Calculated properties

- Li2RhIn (F-43m), (111) surface: r2SCAN+rVV10 surface energy 1.03 J m-2
- Hf3TiC2N2 (P4mm), (110) surface, 4.5 Å film: GGA-PBE surface energy 1.61 J m-2